| Formula | Symmetry | Theory | k²_max (thickness-shear mode) [%] | Thin-film piezo coefficient e31f (max.) [C/m2] | (e31,f²/ε)_max [GPa] |
|---|---|---|---|---|---|
| SnLaSbO₆ | P312, no. 149 | DFT-r2SCAN | 0.2 | 0.19 | 0.3 |
| In₂Te₃ | Imm2, no. 44 | r2SCAN+rVV10 and r2SCAN | 3.0 | 0.16 | 0.2 |
| ordered BeGe₀.₅Si₀.₅As₂ | I-4, no. 82 | DFT-r2SCAN | 0.3 | 0.16 | 0.3 |
| CoMn2SiO4 | Cm | r2SCAN+U and HSE06 | 3.8 | 0.73 | 5.5 |
| ordered CdSnSb₀.₅P₁.₅ | C2, no. 5 | r2SCAN+rVV10 and r2SCAN | 0.1 | 0.10 | 0.1 |
| BeCdTe₂ | Pmc2₁, no. 26 | r2SCAN+rVV10 and r2SCAN | 0.2 | 0.06 | 0.04 |
| InNi₂Hf₂Sb | I-42d, no. 122 | DFT-r2SCAN | 0.0 | 0.08 | 0.03 |